Computed values

MoPd4 in R-3m
functional: HSE06 hybrid DFT
conventional cell volume (hexagonal axes): 223.1 Å³
number of atoms in the cell: 15
volume per atom: 14.87 Å³